Task: estimate the HSE06 result for trigonal AsP7 (space group P3m1).
Answer: mean atomic volume 26.7 Å³ per atom

Task: estimate the r2SCAN result for Ba8Sr2Zn (space group Immm).
Answer: electronic density of states at the Fermi level N(EF) 0.80 per eV per atom

Q: What does r²SCAN+rVV10 give for CaZrO3(010) [Pnma] with a ScPd3(100) [Pm-3m] overlayer (remark: this method failed a lab check: work of separation)?
A: The ideal work of separation is 2.24 J m⁻².

Task: estimate the r2SCAN result for tetragonal Mn5Si2Al (space group I4/mmm) (lattice parameters set to Mn5Ga2Al values) (remark: doubtful: it relaxed to a cell whose proportions differ from the given one's by over 8%).
Answer: density of states N(E) averaged over approximately EF ± 0.2 eV 0.617 states/eV per atom, spin polarisation near the Fermi level -20.66 %, highest spin magnetic moment among all atomic sites 3.689 μ_B and local orbital moment on the most magnetic species 0.013 μ_B

Q: What does r2SCAN give for orthorhombic GaSrGe (space group Imm2)?
A: The modulus of the germanium nuclear quadrupole coupling e²Qq/h is 26.5 MHz and the frequency of the uppermost Ge NQR line is 4.41 MHz.

Q: What does r2SCAN give for cubic AlTa3 (space group Pm-3n)?
A: The hyperbolic window width ΔE is 0.00 eV, the CIELAB chroma is 4, the CIELAB lightness is 82, the a* is -2, the yellowness (b*) is 3 and the minimum ħω_p over polarizations is 4.60 eV.

Task: estimate the r2SCAN result for cubic AlTaNi2 (space group Fm-3m).
Answer: orientation-averaged linear CTE (1000 K) 10.8 ×10⁻⁶ K⁻¹ and orientation-averaged linear CTE (1300 K) 10.9 ×10⁻⁶ K⁻¹

Task: estimate the r2SCAN result for monoclinic Tm4O7BCl (space group P21/c).
Answer: Cl 3p electron count per atom (filled states) 5.5 and occupied Cl 3p band centre relative to the VBM -1.92 eV

Q: What does r2SCAN give for tetragonal SnZnNi (space group P4/nmm)?
A: The partial DOS of Ni 3d states at EF per eV and Ni atom is 0.64, the partial DOS of Zn 3d states at EF per eV and Zn atom is 0.013, the partial DOS of Sn 5s states at EF per eV and Sn atom is 0.055 and the partial DOS of Sn 5p states at EF per eV and Sn atom is 0.55.

Q: What does r2SCAN give for W59Fe41 amorphous alloy (remark: a learned potential made the glass)?
A: The material density is 15.223 g cm⁻³, the average atomic coordination is 12.703, the average nearest-neighbor bond length is 2.751 angstrom and the formation energy per atom is 0.371 eV/atom.

Task: estimate the HSE06 with spin–orbit coupling result for n-type carriers in orthorhombic Ta2MgS4 (space group Imm2).
Answer: Seebeck coefficient at 600 K and a carrier concentration of 1e+18 cm⁻³ -442 μV K⁻¹, Seebeck coefficient at 600 K and a carrier concentration of 1e+19 cm⁻³ -426 μV K⁻¹, Seebeck coefficient at 600 K and a carrier concentration of 1e+20 cm⁻³ -243 μV K⁻¹ and Seebeck coefficient at 600 K and a carrier concentration of 1e+21 cm⁻³ -93 μV K⁻¹

Q: What does r2SCAN give for the cubic AlFeRuTa(1 1 0) surface (space group F-43m) (slab thickness = 17.0 Å)?
A: The mean NN distance is 2.563 angstrom, the slab thickness between the outermost nuclei is 15.12 angstrom and the shortest interatomic distance is 2.452 angstrom.